* bismuth indium telluride BiIn3Te2 (I4/mmm): r²SCAN+rVV10 phonon MFP at 50% of cumulative κL at room temperature from the Boltzmann transport equation with r2SCAN 9.1 nm, proportion of heat-carrying phonon scattering due to four-phonon interactions in an r2SCAN BTE calculation at room temperature 19.4 %
* BiSb3Te3 (R-3m): r²SCAN+rVV10 phonon MFP at 50% of cumulative κL at room temperature from the Boltzmann transport equation with r2SCAN 12.5 nm, proportion of heat-carrying phonon scattering due to four-phonon interactions in an r2SCAN BTE calculation at room temperature 11.2 %
* Cs2NpO4 (I4/mmm): r²SCAN+rVV10 phonon MFP at 50% of cumulative κL at room temperature from the Boltzmann transport equation with r2SCAN 13.2 nm, proportion of heat-carrying phonon scattering due to four-phonon interactions in an r2SCAN BTE calculation at room temperature 8.8 %
* NaRa3Ti5Ta3O21 (Cmc21): DFT-r2SCAN phonon MFP at 50% of cumulative κL at room temperature from the Boltzmann transport equation with r2SCAN 20.9 nm, proportion of heat-carrying phonon scattering due to four-phonon interactions in an r2SCAN BTE calculation at room temperature 14.2 %
* silver beryllium tin telluride Ag2BeSnTe4 (I-42m): DFT-r2SCAN phonon MFP at 50% of cumulative κL at room temperature from the Boltzmann transport equation with r2SCAN 58.2 nm, proportion of heat-carrying phonon scattering due to four-phonon interactions in an r2SCAN BTE calculation at room temperature 23.6 %
* Zr2N2Po (P63/mmc): DFT-r2SCAN phonon MFP at 50% of cumulative κL at room temperature from the Boltzmann transport equation with r2SCAN 34.3 nm, proportion of heat-carrying phonon scattering due to four-phonon interactions in an r2SCAN BTE calculation at room temperature 4.2 %
* nickel titanium fluoride NiTiF6 (R-3): DFT-r2SCAN phonon MFP at 50% of cumulative κL at room temperature from the Boltzmann transport equation with r2SCAN 14.7 nm, proportion of heat-carrying phonon scattering due to four-phonon interactions in an r2SCAN BTE calculation at room temperature 13.0 %
* K3MnO3 (P21/c): DFT-r2SCAN phonon MFP at 50% of cumulative κL at room temperature from the Boltzmann transport equation with r2SCAN 11.7 nm, proportion of heat-carrying phonon scattering due to four-phonon interactions in an r2SCAN BTE calculation at room temperature 8.3 %
* cerium hafnium oxide CeHf7O16 (P-1): DFT-r2SCAN phonon MFP at 50% of cumulative κL at room temperature from the Boltzmann transport equation with r2SCAN 31.9 nm, proportion of heat-carrying phonon scattering due to four-phonon interactions in an r2SCAN BTE calculation at room temperature 6.0 %